Computed values

r2SCAN+rVV10 predicts that BiAsTeSe2 in R3m has a bulk over shear modulus of 1.57, a longitudinal sound speed of 3.09 km/s, a transverse sound speed of 1.81 km/s, a mean sound speed of 2.01 km/s, a Debye temperature of 197 K and a minimum lattice thermal conductivity of 0.41 W/(m K).
r²SCAN gives Sc5Sn2As in I4/mcm (remark: metallic, and in good metals electrons carry most of the heat) a bulk over shear modulus of 2.17, a longitudinal sound speed of 4.87 km/s, a transverse sound speed of 2.60 km/s, a mean sound speed of 2.90 km/s, a Debye temperature of 307 K and a minimum lattice thermal conductivity of 0.71 W/(m K).
r²SCAN predicts that hexagonal CrCoIr₆ in P-6m2 (remark: metallic, and in good metals electrons carry most of the heat) has a bulk over shear modulus of 1.97, a longitudinal sound speed of 5.21 km/s, a transverse sound speed of 2.87 km/s, a mean sound speed of 3.19 km/s, a Debye temperature of 398 K and a minimum lattice thermal conductivity of 1.1 W/(m K).
r²SCAN gives tetragonal LaFe₂As₂ in I4/mmm (remark: metallic, and in good metals electrons carry most of the heat) a bulk over shear modulus of 2.29, a longitudinal sound speed of 4.44 km/s, a transverse sound speed of 2.33 km/s, a mean sound speed of 2.61 km/s, a Debye temperature of 291 K and a minimum lattice thermal conductivity of 0.71 W/(m K).
r²SCAN predicts that monoclinic SrCa₂LaS₄ in P2/m (remark: metallic, and in good metals electrons carry most of the heat) has a bulk over shear modulus of 1.57, a longitudinal sound speed of 5.67 km/s, a transverse sound speed of 3.33 km/s, a mean sound speed of 3.69 km/s, a Debye temperature of 377 K and a minimum lattice thermal conductivity of 0.81 W/(m K).
r²SCAN predicts that CuAg3Zn4 in P4/mmm (remark: metallic, and in good metals electrons carry most of the heat) has a bulk over shear modulus of 3.81, a longitudinal sound speed of 4.08 km/s, a transverse sound speed of 1.80 km/s, a mean sound speed of 2.03 km/s, a Debye temperature of 247 K and a minimum lattice thermal conductivity of 0.71 W/(m K).
r2SCAN+rVV10 gives triclinic Sn₂H₃CPO₃Cl₂ in P-1 a bulk over shear modulus of 1.52, a longitudinal sound speed of 3.08 km/s, a transverse sound speed of 1.82 km/s, a mean sound speed of 2.02 km/s, a Debye temperature of 239 K and a minimum lattice thermal conductivity of 0.59 W/(m K).
r²SCAN predicts that tetragonal LaRhGa₂Al₄ in P4/mmm (remark: metallic, and in good metals electrons carry most of the heat) has a bulk over shear modulus of 1.56, a longitudinal sound speed of 5.80 km/s, a transverse sound speed of 3.41 km/s, a mean sound speed of 3.78 km/s, a Debye temperature of 424 K and a minimum lattice thermal conductivity of 1.0 W/(m K).
r2SCAN+rVV10 gives monoclinic Sr₂AlSiP in P2₁/m a bulk over shear modulus of 1.69, a longitudinal sound speed of 4.83 km/s, a transverse sound speed of 2.78 km/s, a mean sound speed of 3.09 km/s, a Debye temperature of 302 K and a minimum lattice thermal conductivity of 0.62 W/(m K).
r²SCAN gives orthorhombic Sc₄NbN₅ in Immm (remark: metallic, and in good metals electrons carry most of the heat) a bulk over shear modulus of 1.32, a longitudinal sound speed of 9.64 km/s, a transverse sound speed of 5.92 km/s, a mean sound speed of 6.53 km/s, a Debye temperature of 871 K and a minimum lattice thermal conductivity of 2.4 W/(m K).
r2SCAN+U gives monoclinic SnV₃O₉ in Cc a bulk over shear modulus of 1.56, a longitudinal sound speed of 4.76 km/s, a transverse sound speed of 2.80 km/s, a mean sound speed of 3.10 km/s, a Debye temperature of 365 K and a minimum lattice thermal conductivity of 0.90 W/(m K).
r2SCAN+rVV10 gives monoclinic rhodium(V) fluoride in C2/c a bulk over shear modulus of 1.51, a longitudinal sound speed of 3.37 km/s, a transverse sound speed of 2.00 km/s, a mean sound speed of 2.21 km/s, a Debye temperature of 285 K and a minimum lattice thermal conductivity of 0.77 W/(m K).